First-principles data

With r²SCAN linear response, Monte Carlo, we obtain for Cs2NiMnCl6 [P4/mmm] a T_N (linear response) of 266 K.
With r²SCAN linear response, Monte Carlo, we obtain for Rb$_2$MnCl$_5$ [P4/mmm] a T_N (linear response) of 79 K.